We ran DFT (r2SCAN) on monoclinic Ca5Pt4 intermetallic [C2/m, #12] and found that its elastic constant C44 is 25.6 GPa, its elastic constant C55 is 31.3 GPa, its elastic constant C66 is 33.3 GPa, its elastic constant C15 is -3.9 GPa, its elastic constant C25 is -8.8 GPa and its elastic constant C35 is -11.2 GPa.
When MnFe6Co5 [Cmmm] is calculated with DFT (r2SCAN), the elastic constant C44 is 131 GPa, the elastic constant C55 is 134 GPa and the elastic constant C66 is 62.6 GPa.
When ScAgGa [Imm2] is calculated with DFT (r2SCAN), the elastic constant C44 is 46.2 GPa, the elastic constant C55 is 56.5 GPa and the elastic constant C66 is 44.0 GPa.
When tetragonal MnFeCo2 intermetallic [P4/mmm, #123] is calculated with DFT (r2SCAN), the elastic constant C11 is 383 GPa, the elastic constant C12 is 88.9 GPa, the elastic constant C13 is 143 GPa, the elastic constant C33 is 330 GPa, the elastic constant C44 is 154 GPa and the elastic constant C66 is 92.7 GPa.
We ran DFT (r2SCAN) on Ti4VN5 [C2/m] and found that its elastic constant C44 is 184 GPa, its elastic constant C55 is 196 GPa, its elastic constant C66 is 226 GPa, its elastic constant C15 is -9.8 GPa, its elastic constant C25 is -22.2 GPa and its elastic constant C35 is 36.3 GPa.
When C13H11BrO2 [P21] is calculated with r²SCAN+rVV10, the elastic constant C44 is 2.8 GPa, the elastic constant C55 is 12.5 GPa, the elastic constant C66 is 4.4 GPa, the elastic constant C15 is 0.6 GPa, the elastic constant C25 is -0.3 GPa and the elastic constant C35 is 12.6 GPa.
When orthorhombic yttrium scandium gold silicide (YSc2Au4Si4) [Immm, #71] is calculated with DFT (r2SCAN), the elastic constant C44 is 57.6 GPa, the elastic constant C55 is 46.8 GPa and the elastic constant C66 is 76.5 GPa.
When orthorhombic samarium iron boride (SmFeB4) [Pbam, #55] is calculated with DFT (r2SCAN), the elastic constant C44 is 162 GPa, the elastic constant C55 is 166 GPa and the elastic constant C66 is 204 GPa.
We ran r²SCAN+rVV10 on monoclinic NaC6O2Br4 [P21/c, #14] and found that its elastic constant C11 is 70.8 GPa, its elastic constant C12 is 12.1 GPa, its elastic constant C13 is 3.7 GPa, its elastic constant C22 is 32.8 GPa, its elastic constant C23 is 8.7 GPa and its elastic constant C33 is 24.1 GPa.
When orthorhombic Ba3Mg4Zn4 intermetallic [Immm, #71] is calculated with DFT (r2SCAN), the elastic constant C11 is 32.2 GPa, the elastic constant C12 is 34.9 GPa, the elastic constant C13 is 25.5 GPa, the elastic constant C22 is 39.4 GPa, the elastic constant C23 is 10.4 GPa and the elastic constant C33 is 41.2 GPa.
When orthorhombic Sr2AlSn2 intermetallic [Ibam, #72] is calculated with DFT (r2SCAN), the elastic constant C11 is 58.8 GPa, the elastic constant C12 is 24.6 GPa, the elastic constant C13 is 22.2 GPa, the elastic constant C22 is 64.9 GPa, the elastic constant C23 is 17.0 GPa and the elastic constant C33 is 65.4 GPa.
When tetragonal erbium osmium silicide (ErOs2Si2) [I4/mmm, #139] is calculated with DFT (r2SCAN), the elastic constant C11 is 302 GPa, the elastic constant C12 is 113 GPa, the elastic constant C13 is 138 GPa, the elastic constant C33 is 275 GPa, the elastic constant C44 is 87.5 GPa and the elastic constant C66 is 119 GPa.
When La8Co2In [C2/m] is calculated with DFT (r2SCAN), the elastic constant C11 is 58.7 GPa, the elastic constant C12 is 32.3 GPa, the elastic constant C13 is 25.7 GPa, the elastic constant C22 is 40.8 GPa, the elastic constant C23 is 19.3 GPa and the elastic constant C33 is 64.8 GPa.
When La8PtGa2 [C2/m] is calculated with DFT (r2SCAN), the elastic constant C44 is 25.1 GPa, the elastic constant C55 is 9.5 GPa, the elastic constant C66 is 22.2 GPa, the elastic constant C15 is 1.4 GPa, the elastic constant C25 is -1.6 GPa and the elastic constant C35 is -5.0 GPa.
We ran DFT (r2SCAN) on monoclinic zinc titanium nitride (ZnTi5N6) [C2/m, #12] and found that its elastic constant C46 is 6.6 GPa.
We ran r²SCAN+rVV10 on triclinic AgCN4H4 [P-1, #2] and found that its elastic constant C44 is 7.3 GPa, its elastic constant C55 is 9.5 GPa, its elastic constant C66 is 16.9 GPa, its elastic constant C14 is -0.5 GPa, its elastic constant C15 is -5.9 GPa and its elastic constant C16 is 1.2 GPa.
When hexagonal titanium iron arsenide (Ti6FeAs2) [P-62m, #189] is calculated with DFT (r2SCAN), the elastic constant C11 is 257 GPa, the elastic constant C12 is 108 GPa, the elastic constant C13 is 95.2 GPa, the elastic constant C33 is 183 GPa and the elastic constant C44 is 98.7 GPa.
When trigonal silver iron fluoride (Ag2FeF8) [P-3m1, #164] is calculated with r²SCAN+U (remark: elastically unstable), the elastic constant C11 is 65.8 GPa, the elastic constant C12 is 129 GPa, the elastic constant C13 is 37.0 GPa, the elastic constant C33 is 212 GPa, the elastic constant C44 is 12.2 GPa and the elastic constant C14 is 0.3 GPa.
We ran DFT (r2SCAN) on triclinic CsHIF7 [P-1, #2] and found that its elastic constant C45 is 0.1 GPa, its elastic constant C46 is 1.1 GPa and its elastic constant C56 is -1.3 GPa.
We ran DFT (r2SCAN) on Ba2InGaO5 [Cmc21] and found that its elastic constant C11 is 188 GPa, its elastic constant C12 is 57.4 GPa, its elastic constant C13 is 44.2 GPa, its elastic constant C22 is 102 GPa, its elastic constant C23 is 77.2 GPa and its elastic constant C33 is 97.6 GPa.
When triclinic K2PS5 [P-1, #2] is calculated with r²SCAN+rVV10, the elastic constant C45 is -0.2 GPa, the elastic constant C46 is -2.0 GPa and the elastic constant C56 is 0.0 GPa.
We ran r²SCAN+rVV10 on monoclinic niobium palladium selenide (Nb2PdSe6) [C2/m, #12] and found that its elastic constant C46 is -4.8 GPa.
We ran DFT (r2SCAN) on rhombohedral Sc2Pd4ZnIn intermetallic [R-3m, #166] and found that its elastic constant C11 is 201 GPa, its elastic constant C12 is 108 GPa, its elastic constant C13 is 92.3 GPa, its elastic constant C33 is 213 GPa, its elastic constant C44 is 30.7 GPa and its elastic constant C14 is -20.8 GPa.
We ran DFT (r2SCAN) on tetragonal La2Cu4Ga3Sn intermetallic [P-4m2, #115] and found that its elastic constant C11 is 161 GPa, its elastic constant C12 is 38.5 GPa, its elastic constant C13 is 71.1 GPa, its elastic constant C33 is 138 GPa, its elastic constant C44 is 46.0 GPa and its elastic constant C66 is 36.9 GPa.
When rhombohedral K7Ta(SO4)6 [R-3, #148] is calculated with DFT (r2SCAN), the elastic constant C11 is 48.4 GPa, the elastic constant C12 is 17.8 GPa, the elastic constant C13 is 19.4 GPa, the elastic constant C33 is 36.3 GPa, the elastic constant C44 is 19.9 GPa and the elastic constant C14 is -2.6 GPa.
When monoclinic Ca2Cu intermetallic [C2/m, #12] is calculated with DFT (r2SCAN), the elastic constant C46 is -0.9 GPa.
When Li6Zr2O7 [C2/c] is calculated with DFT (r2SCAN), the elastic constant C46 is -2.5 GPa.
We ran DFT (r2SCAN) on tetragonal titanium vanadium platinum carbide (Ti2VPtC) [P4/mmm, #123] and found that its elastic constant C11 is 396 GPa, its elastic constant C12 is 97.6 GPa, its elastic constant C13 is 105 GPa, its elastic constant C33 is 417 GPa, its elastic constant C44 is 75.3 GPa and its elastic constant C66 is 118 GPa.
We ran DFT (r2SCAN) on monoclinic KAg(NO3)2 [P21/c, #14] and found that its elastic constant C44 is 10.8 GPa, its elastic constant C55 is 10.1 GPa, its elastic constant C66 is 13.5 GPa, its elastic constant C15 is 5.9 GPa, its elastic constant C25 is 3.9 GPa and its elastic constant C35 is 4.4 GPa.
When orthorhombic europium nickel phosphide (EuNi2P4) [Fddd, #70] is calculated with DFT (r2SCAN), the elastic constant C11 is 200 GPa, the elastic constant C12 is 70.8 GPa, the elastic constant C13 is 69.4 GPa, the elastic constant C22 is 182 GPa, the elastic constant C23 is 86.7 GPa and the elastic constant C33 is 209 GPa.
We ran r²SCAN+U on triclinic NiCr2Ti3(PO4)6 [P1, #1] and found that its elastic constant C24 is -7.0 GPa, its elastic constant C25 is 1.2 GPa, its elastic constant C26 is 15.0 GPa, its elastic constant C34 is -6.6 GPa, its elastic constant C35 is 17.0 GPa and its elastic constant C36 is 2.0 GPa.
When Sc6Mg5Ga [Cmmm] is calculated with DFT (r2SCAN), the elastic constant C11 is 120 GPa, the elastic constant C12 is -1.5 GPa, the elastic constant C13 is 50.2 GPa, the elastic constant C22 is 119 GPa, the elastic constant C23 is 48.8 GPa and the elastic constant C33 is 69.5 GPa.